Simulation summary

CsCl-type TaW / r²SCAN / bulk resistivity at room temperature: 7 μΩ-cm